Computed values

Bi2CuO4 in P4/ncc
functional: HSE06
magnetic moment: 0.00 μB/formula unit

Zn4H2SeBr4 in Cmc21
functional: HSE06
net moment per formula unit: 0.00 μB

Li2MnSiSe4 in I-4
functional: HSE06
magnetic moment: 0.00 μB per formula unit

YIr2B2 in Fddd
functional: r2SCAN
magnetic moment: 0.00 μB/formula unit

Li4MgZr3N6 in P3m1
functional: r2SCAN
magnetic moment per formula unit: 0.00 μB

AgBe2InTe4 in I-4
functional: r2SCAN+rVV10
net magnetic moment: 0.00 μB per formula unit

Th2S3 in Pnma
functional: rVV10
M_tot per f.u.: 0.00 μB

pyrophanite (TiMnO3) in R-3
functional: HSE06
remark: not the ground state
total spin moment: 5.0 μB per formula unit

GeSi2O6 in C2
functional: PBE0
magnetic moment: 0.00 μB per formula unit

Sb2AsSe in R-3m
functional: r2SCAN+rVV10
net magnetic moment: 0.00 μB/formula unit

Fe3Zn in P4/mmm
functional: HSE06
magnetic moment: 8.74 μB/formula unit

VPd2Pt in P4/mmm
functional: SCAN
remark: other calculations of this phase find no net moment
net magnetic moment: 1.34 μB per formula unit

FePb2Sb in C2/m
functional: r2SCAN+rVV10
remark: the magnetic order is undecided
magnetic moment: 2.67 μB per formula unit

Sr3Ca5 in R-3m
functional: r2SCAN
net moment per formula unit: 0.83 μB

Cs2NbIBr5 in I4mm
functional: r2SCAN+rVV10
net moment per formula unit: 1.00 μB

TiCuAl in Imma
functional: r2SCAN
magnetic moment per formula unit: 1.31 μB

CaCoCu2O4 in P4/mmm
functional: r2SCAN
remark: another spin order may be lower
magnetic moment: 2.66 μB/formula unit

SnO in Pca21
functional: optB86b-vdW
magnetic moment: 0.00 μB per formula unit

Bh-ordered CoPt
functional: r2SCAN
net moment: 2.4 μB/formula unit

Mn2Pd3Au6 in C2/m
functional: PBEsol+SOC
remark: other calculations of this phase find no net moment
total spin moment per formula unit: 8.49 μB

Fe2CoMo3O12 in Cmm2
functional: r2SCAN
remark: another spin order may be lower
net moment per formula unit: 2.99 μB

CrOF2 in P4/mmm
functional: LDA
remark: not the ground state
total spin moment per formula unit: 1.91 μB

RaPa(PO4)2 in C2/c
functional: r2SCAN
total spin moment: 0.00 μB/formula unit

NiPtSbO6 in P42nm
functional: r2SCAN+U
magnetic moment: 3.00 μB per formula unit